Calculated properties

ThO2 (Fm-3m); vdW-DF-cx; volume of the conventional unit cell 173.4 Å³; number of formula units Z 4; volume per atom 14.45 Å³
Ta2RhAu (P4/nmm); DFT-r2SCAN; volume of the conventional unit cell (Z = 2) 133.1 Å³
B2 RhAl (Pm-3m); DFT (LDA); volume of the conventional unit cell (Z = 1) 25.81 Å³; volume per atom 12.90 Å³
UNi2 (P63/mmc); DFT-PBE; volume of the conventional unit cell 173.5 Å³; number of formula units Z 4
SiCO4 (C2); DFT-PBE; volume of the conventional unit cell (24 atoms) 336.6 Å³
rhombohedral calcium lutetium oxide Ca3Lu4O9 (#146); DFT-r2SCAN; volume of the conventional unit cell (hexagonal axes) 690.2 Å³; number of formula units Z 3
triclinic copper ruthenium oxide Cu3RuO4 (#2); DFT-r2SCAN; volume of the conventional unit cell (16 atoms) 182.1 Å³
Hf4BN3 (Pm-3m); AM05; volume of the conventional unit cell 94.99 Å³; number of formula units Z 1
cinnabar-type HgSe (P3121); DFT-r2SCAN; volume of the conventional unit cell (6 atoms) 167.1 Å³
monoclinic Ga4N2PAs (#8); MACE-MPA-0 (machine-learned potential); volume of the conventional unit cell (16 atoms) 267.0 Å³
tetragonal rhodium vanadium oxide RhVO4 (#78); DFT-r2SCAN; volume of the conventional unit cell 247.2 Å³; number of atoms in the cell 24; volume per atom 10.30 Å³
CuPt-ordered Ga2AsP; DFT-r2SCAN; volume of the conventional unit cell (hexagonal axes) 257.6 Å³; number of atoms in the cell 12
trigonal In2AsSb (#156); DFT-PBEsol; volume of the conventional unit cell 125.6 Å³; number of formula units Z 1; volume per atom 31.40 Å³
trigonal Al2PAs (#156); SevenNet-0 (machine-learned potential); volume of the conventional unit cell (12 atoms) 265.7 Å³; volume per atom 22.14 Å³
tetragonal copper chloride CuCl2 (#123); PBE+D3(BJ); volume of the conventional unit cell (3 atoms) 74.91 Å³; volume per atom 24.97 Å³
monoclinic TlC2O2 (#12); DFT-r2SCAN; volume of the conventional unit cell (Z = 4) 315.2 Å³; volume per atom 15.76 Å³
monoclinic NaGeNbO5 (#14); r2SCAN+rVV10; volume of the conventional unit cell 405.4 Å³; number of formula units Z 4
tetragonal Fe-Pd-Ni compound FePdNi (#107); DFT-r2SCAN; volume of the conventional unit cell 75.63 Å³; number of atoms in the cell 6
orthorhombic SbOBr (#40); r2SCAN+D4; volume of the conventional unit cell 298.3 Å³; number of formula units Z 4
orthorhombic Ga2Se3 (Imm2); r2SCAN+rVV10; volume of the conventional unit cell (10 atoms) 247.1 Å³
monoclinic barium calcium magnesium phosphide BaCaMg4P4 (#10); DFT-r2SCAN; volume of the conventional unit cell (10 atoms) 234.0 Å³
tetragonal InGa3P2Sb2 (#115); DFT-PBEsol; volume of the conventional unit cell 202.9 Å³; number of formula units Z 1
cubic Ag-Pb compound AgPb (#221); DFT-r2SCAN; volume of the conventional unit cell 47.66 Å³; number of atoms in the cell 2
trigonal CaH2O2 (#164); r2SCAN+D3(BJ); volume of the conventional unit cell (5 atoms) 52.44 Å³
Sr2Co17 (R-3m); DFT-PBE; volume of the conventional unit cell (hexagonal axes, Z = 3) 759.2 Å³
stannite Cu2ZnSnS4; DFT-PBE; volume of the conventional unit cell 327.6 Å³; number of atoms in the cell 16
hexagonal Si3P4 (#176); DFT-r2SCAN; volume of the conventional unit cell 301.0 Å³; number of atoms in the cell 14
monoclinic scandium nickel germanide Sc2NiGe2 (#12); DFT-r2SCAN; volume of the conventional unit cell 339.2 Å³; number of formula units Z 4
tetragonal calcium lead molybdenum oxide CaPbMo2O8 (#82); MACE-MPA-0 (machine-learned potential); volume of the conventional unit cell (Z = 2) 354.6 Å³
cubic magnesium scandium nitride Mg2Sc6N (#225); PET-OMAD-S (machine-learned potential); volume of the conventional unit cell (36 atoms) 740.1 Å³; volume per atom 20.56 Å³
K2CuC2O6 (Fdd2); DFT-r2SCAN; volume of the conventional unit cell (Z = 8) 1232 Å³
LiZnC12 (P6/mmm); PET-MAD-S 1.6 (machine-learned potential); volume of the conventional unit cell (Z = 1) 174.2 Å³